| formula | space group | case | method | result |
|---|---|---|---|---|
| RbLiGeF6 | P312 | +2.4% shear strain between [0001] and [1-100] | DFT (r2SCAN) | lowest zone-centre optic mode frequency (negative when imaginary) 61.51 cm⁻¹; ⟨ε∞⟩ 1.866; long-wavelength refractive index n∞ averaged over polarisation directions 1.366 |
| Al2B2AsBi3 | C2 | - | DFT (r2SCAN) | lowest zone-centre optic mode frequency (negative when imaginary) 63.54 cm⁻¹ |
| BaYZn₄ | Immm | on the lattice of CaYZn4 | MACE-MPA-0 (machine-learned potential) | lowest zone-centre optic mode frequency (negative when imaginary) -39.63 cm⁻¹ |
| Y3GaSe2 | Immm | +1% biaxial strain in the (001) plane | PET-OMAD-S (machine-learned potential) | lowest zone-centre optic mode frequency (negative when imaginary) 86.66 cm⁻¹ |
| CsKCd₂P₂ | P3̄m1 | - | DFT (r2SCAN) | lowest zone-centre optic mode frequency (negative when imaginary) 46.83 cm⁻¹; average κL at room temperature 1.848 W/mK; basal-plane (⊥ c) lattice thermal conductivity at room temperature 2.401 W/mK; phonon thermal conductivity along the c-axis at room temperature 0.743 W/mK; average κL at room temperature (isotopically pure) 1.872 W/mK |
| Be₂Zn₄S₅Se | P3m1 | - | DFT-PBEsol | lowest zone-centre optic mode frequency (negative when imaginary) 41.86 cm⁻¹; ⟨ε∞⟩ 6.033; long-wavelength refractive index n∞ averaged over polarisation directions 2.456; Δn (ne − no) 0.031 |
| Ag₃GaP₂O₈ | C2/m | on the lattice of Na3GaP2O8 | DFT (r2SCAN) | lowest zone-centre optic mode frequency (negative when imaginary) 20.64 cm⁻¹; ⟨ε∞⟩ 3.702; long-wavelength refractive index n∞ averaged over polarisation directions 1.924 |
| GeSi₅ | I4̄m2 | at 2 GPa | DFT (r2SCAN) | lowest zone-centre optic mode frequency (negative when imaginary) 113.6 cm⁻¹; average κL at room temperature 70.23 W/mK; basal-plane (⊥ c) lattice thermal conductivity at room temperature 75.54 W/mK; average κL at room temperature (isotopically pure) 78.15 W/mK |